DFT results

bodieite (Bi2(SO4)(TeO3)2)
functional: r²SCAN
electron effective mass: 2.00 electron masses

AcZnSbO5 in C2/c
functional: r²SCAN
electron effective mass: 0.33 electron masses

silver bifluoride (AgHF2) in P63/mmc, (0001)-plane biaxial strain: +2.4%
functional: MS1
electron effective mass: 0.58 electron masses

ordered AuScTe0.25Se1.75 in Pm, cell parameters taken from Au4In4TeSe7
functional: GGA-PBEsol
remark: doubtful: a control may not isolate what it is meant to, or may not be quite as described
electron effective mass: 1.22 electron masses

CsTl3Cl4 in Cmmm
functional: r2SCAN+rVV10
electron effective mass: 0.47 electron masses

RbYBe2Cl8 in R-3
functional: r2SCAN+rVV10
electron effective mass: 3.50 electron masses

ordered Ba2PI0.5Br0.5 in P2/m
functional: rev-vdW-DF2
remark: doubtful
electron effective mass: 0.48 electron masses

Li2TlAlTe4 in I-4
functional: r2SCAN+rVV10
electron effective mass: 0.50 electron masses

C5H10 in P21/c
functional: r2SCAN+rVV10
electron effective mass: 1.30 electron masses

Cs2CdH2Br6 in C2/m
functional: r2SCAN+rVV10
electron effective mass: 0.40 electron masses

RbSrTlCl6 in P312
functional: mTASK
electron effective mass: 2.70 electron masses

In3Al3P2As4 in P3m1, (0001)-plane biaxial strain: -0.75%
functional: PBEsol+D3(BJ)
electron effective mass: 0.07 electron masses

Cs2NaIrCl6 in Fm-3m
functional: r²SCAN
electron effective mass: 0.72 electron masses

DyYS2Br2 in Pmm2
functional: r2SCAN+rVV10
electron effective mass: 0.82 electron masses

CaGe2S3 in I4/mmm, cell parameters taken from CaSn2S3
functional: LDA
electron effective mass: 0.18 electron masses

MgThI6 in P-31m
functional: HSE06+D3(BJ)
electron effective mass: 0.81 electron masses